Computed values

Compound & Functional & Remark & Result \\
\hline
CaP(101̄0) (P6̄2m) covered by RuAl₂(111) (Fddd) & r²SCAN+rVV10 & - & work of interfacial separation 1.79 J/m^2; shortest distance across the interface 2.34 Å; interface dipole barrier 1.42 eV \\
AgBr(100) (Fm3̄m) covered by AgCl(100) (Fm3̄m), lattice match 2 & r²SCAN+rVV10 & - & work of interfacial separation 0.562 J/m^2; shortest distance across the interface 2.86 Å; interface dipole barrier 0.284 eV \\
Co₂Si(100) (Pnma) covered by In(110) (I4/mmm), lattice match 3 & r²SCAN+rVV10 & - & work of interfacial separation 2.98 J/m^2; shortest distance across the interface 2.51 Å; work function difference (In minus Co₂Si) 0.00222 eV \\
Sb(0001) on NaF(001) (rock salt structure) & r²SCAN+rVV10 & this method failed a lab check: a work of adhesion's change between two substrates & work of separation (WoS) 0.180 J/m^2; work of adhesion (lesser of the work of separation and twice the metal surface energy) 0.178 J/m^2; wetting angle 114 ° \\
InSb(110) (F4̄3m) covered by CdSe(101̄0) (P6₃mc) & r²SCAN+rVV10 & - & work of interfacial separation 0.36 J/m^2; shortest distance across the interface 2.67 Å; interface dipole barrier 0.38 eV \\
Sb(0001)/TaN-terminated tungsten carbide-type TaN(101̄1) & r²SCAN+rVV10 & - & work of separation (WoS) 1.40 J/m^2; work of adhesion (lesser of the work of separation and twice the metal surface energy) 0.601 J/m^2; wetting angle 0 °; metal–substrate distance 2.54 Å \\
MoSe₂(0001) (P6₃/mmc) covered by KrF₂(112) (I4/mmm) & r²SCAN+rVV10 & - & work of interfacial separation 0.191 J/m^2; shortest distance across the interface 2.92 Å; interface dipole barrier 0.806 eV \\
P63/mmc MoS2(0001) on Pm-3m Rb3AuO(110) & r²SCAN+rVV10 & - & work of interfacial separation 0.384 J/m^2; shortest distance across the interface 3.25 Å \\
Fm-3m ZrN(100) on Fm-3m CaTe(100) & r²SCAN+rVV10 & this method failed a lab check: work of separation & work of interfacial separation 0.59 J/m^2 \\
MgTe₂(100) (Pa3̄) covered by Sr₄P₂O(001) (I4/mmm) & r²SCAN+rVV10 & - & work of interfacial separation 1.49 J/m^2; shortest distance across the interface 2.52 Å; interface dipole barrier -1.12 eV \\
P63/mcm Ti5Si3(10-11) on P63/mmc Zr3Al3C5(0001) & r²SCAN+rVV10 & - & work of interfacial separation 3.03 J/m^2; shortest distance across the interface 2.08 Å; work function difference (Ti₅Si₃ minus Zr₃Al₃C₅) 0.65 eV \\
InSe (2L) & r²SCAN+rVV10 & this method failed a lab check: work of separation & interlayer separation energy 0.241 J/m^2 \\
BiAlO₃(112̄0) (R3c) covered by TaB(111) (Cmcm) & r²SCAN+rVV10 & this method failed a lab check: work of separation & work of interfacial separation 2.50 J/m^2 \\
WSe₂(0001) (P6₃/mmc) covered by In(101) (I4/mmm) & r²SCAN+rVV10 & this method failed a lab check: work of separation & work of interfacial separation 0.390 J/m^2 \\
I4/mcm TlInSe2(100) on Amm2 La4O4Se3(100) & r²SCAN+rVV10 & - & work of interfacial separation 0.29 J/m^2; shortest distance across the interface 2.82 Å; interface dipole barrier 0.72 eV \\
Ir(111)/Y₂Si₂O₇(111) & r²SCAN+rVV10 & this method failed a lab check: a work of adhesion's change between two substrates & work of separation (WoS) 1.07 J/m^2; work of adhesion (lesser of the work of separation and twice the metal surface energy) 1.07 J/m^2; wetting angle 129 ° \\